Calculated properties

## FePt2Zn [Pmmm]
DFT (r2SCAN) results
computed band gap with SOC: 0.00 eV

## BaCuSb2 [P4/nmm]
r²SCAN+rVV10 results
computed band gap with SOC: 0.00 eV